DFT results

1. Y2C2F (C2/c): r²SCAN unit cell volume 319.4 Å³, number of atoms in the cell 20
2. tetragonal TaTi2Mo3 (I4/mmm): HSE unit cell volume 381.0 Å³, number of formula units Z 4
3. Pb2AlTaO6 (Fm-3m): HSE cell volume 481.5 Å³, number of formula units Z 4
4. tetragonal LaAuSi (I-4m2): GGA-PBEsol unit cell volume (12 atoms) 272.5 Å³, volume per atom 22.71 Å³
5. monoclinic LiCo2O4 (P2/m): HSE unit cell volume (Z = 1) 64.75 Å³, volume per atom 9.250 Å³
6. Sc2NiZn (P4/mmm): r²SCAN unit cell volume 68.10 Å³, number of formula units Z 1, volume per atom 17.03 Å³
7. ZnSbAs (P3m1): PET-OMAD-S (machine-learned potential) cell volume V 63.18 Å³, number of formula units Z 1
8. HoV2Fe10 (Immm): GGA-PBE unit cell volume (Z = 2) 333.3 Å³
9. Ca4ZnCd3Si4 (Imm2): GGA-PBEsol conventional cell volume 528.1 Å³, number of formula units Z 2
10. orthorhombic Ba3Ag2Ga9 (Immm): r²SCAN volume of the unit cell (28 atoms) 640.1 Å³, volume per atom 22.86 Å³
11. trigonal InAlAs2 (P3m1): PET-OMAD-S (machine-learned potential) volume of the conventional unit cell 101.8 Å³, number of formula units Z 1
12. monoclinic C4H4N8O2 (P21/c): HSE06+D3(BJ) unit cell volume (Z = 2) 368.8 Å³